Calculated properties

[r²SCAN] Ta2MoH2 (space group I-4m2): net spin moment = 0.00 Bohr magnetons per atom
[r²SCAN] Ba5O(O2)4 (space group I4mm): net spin moment = 0.00 Bohr magnetons per atom
[r2SCAN+rVV10] Zn2GeTe4 (space group I-42m, No. 121): net spin moment = 0.00 Bohr magnetons per atom
[GGA-PBEsol] Cu2Rh (space group P-3m1, No. 164): net spin moment = 0.00 Bohr magnetons per atom
[r²SCAN] RbCsO (space group R3m, No. 160): net spin moment = 0.00 Bohr magnetons per atom
[r²SCAN] LaAgGa (space group Imm2): net spin moment = 0.00 Bohr magnetons per atom
[r2SCAN+U] KCo3O6 (space group C2): net spin moment = 0.00 Bohr magnetons per atom
[LAK] BeK2Cs2P2 (space group R-3m, No. 166): net spin moment = 0.00 Bohr magnetons per atom
[r2SCAN+rVV10] ZnY2Ca2N4 (space group I4/mmm, No. 139): net spin moment = 0.00 Bohr magnetons per atom
[r²SCAN] Ni2YSi2 (space group P4/nmm, No. 129): net spin moment = 0.00 Bohr magnetons per atom
[r²SCAN] HfBCl (space group P-3m1, No. 164): net spin moment = 0.00 Bohr magnetons per atom
[r²SCAN] Pt2YLu2 (space group Pnma, No. 62): net spin moment = 0.00 Bohr magnetons per atom
[r²SCAN] TiNa2O2 (space group P-3m1, No. 164) (remark: the magnetic order is undecided): net spin moment = 0.21 Bohr magnetons per atom
[r2SCAN+U] CoNi3O4 (space group Cmmm, No. 65): net spin moment = 0.12 Bohr magnetons per atom
[r²SCAN] Mn2CuO6 (space group P-31m, No. 162): net spin moment = 0.33 Bohr magnetons per atom
[r²SCAN] NaIrS2 (space group R3m): net spin moment = 0.00 Bohr magnetons per atom
[HSE] K2NaOsO6 (space group Fmm2): net spin moment = 0.00 Bohr magnetons per atom
[r2SCAN+rVV10] AlBaH5 (space group Pna21, No. 33): net spin moment = 0.00 Bohr magnetons per atom
[r²SCAN] FeRe5B2 (space group Amm2, No. 38): net spin moment = 0.00 Bohr magnetons per atom
[r²SCAN] dipotassium peroxide (space group Cmce, No. 64): net spin moment = 0.00 Bohr magnetons per atom
[r²SCAN] MoVSi4 (space group P4/mmm, No. 123): net spin moment = 0.00 Bohr magnetons per atom
[r²SCAN] Li4Mo3O8 (space group Cm): net spin moment = 0.00 Bohr magnetons per atom
[GGA-PBE] TlRb3O3 (space group P-1, No. 2): net spin moment = 0.00 Bohr magnetons per atom
[r²SCAN] CrNaH4 (space group P21, No. 4): net spin moment = 0.00 Bohr magnetons per atom